Compound & Symmetry & Theory & Result \\
\hline
triclinic Fe9O24Ti7 & P1 & HSE06 & maximum absolute local magnetic moment on Fe (atomic-sphere integration) 3.96 Bohr magnetons \\
AgZn2WO6 & P21/c & HSE06 & maximum absolute local magnetic moment on Ag (atomic-sphere integration) 0.47 Bohr magnetons \\
monoclinic AlNiO6Y2 & P2_1/c & HSE06 & maximum absolute local magnetic moment on Ni (atomic-sphere integration) 0.91 Bohr magnetons \\
monoclinic F3K2MnO4S & P2_1/c & HSE06 & maximum absolute local magnetic moment on Mn (atomic-sphere integration) 3.27 Bohr magnetons \\